{"formula": "FeCo5Al6 (010) surface", "sg": "#65", "case": "18.0 Å thick film", "xc": "HISS", "remark": "doubtful: it includes the strain energy of another functional's geometry", "E_surf [J/m²]": 2.86}
{"formula": "BaAgSbSe3", "sg": "#11", "xc": "r²SCAN+rVV10", "bulk modulus B0 [GPa]": 38}
{"formula": "Bi4O7", "sg": "#2", "xc": "DD-RSH-CAM with spin-orbit coupling", "calculated DD-RSH-CAM minimum direct gap minus fundamental gap [eV]": 0.11}
{"formula": "MgZnO2", "sg": "#26", "case": "missing zinc atom", "xc": "r²SCAN with HSE06 band edges", "remark": "further charges may be stable", "double acceptor level (1−/2−) above Ev [eV]": 2.33, "double acceptor level (1−/2−) below Ec [eV]": 1.53}
{"formula": "anatase TiO2", "sg": "I41/amd", "case": "F on O's site next to Y on Ti's site", "xc": "HSE06", "association energy (EF = Ev + Eg/2, energy released on pairing) [eV]": 0.50, "association energy (n-type limit, EF = Ec, energy released on pairing) [eV]": 0.50, "association energy (neutral defects, energy released on pairing) [eV]": 3.21}
{"formula": "Cs2CdNiF6", "sg": "#225", "xc": "B1WC", "remark": "not the ground state", "volume [A^3/atom]": 15.7}
{"formula": "Ti2MnRh3", "sg": "#123", "xc": "r2SCAN", "Ti–Rh nearest-neighbor distance [angstrom]": 2.61, "Mn–Rh nearest-neighbor distance [angstrom]": 2.70}
{"formula": "Sr2CuAgSb2", "sg": "P-6m2", "xc": "r²SCAN+rVV10", "modulus of elasticity in shear [GPa]": 35.0, "elastic modulus (E) [GPa]": 85.9, "Poisson's ratio (μ)": 0.23, "crystal density [g/cm³]": 6.06, "bulk modulus [GPa]": 48.6, "universal anisotropy": 0.41}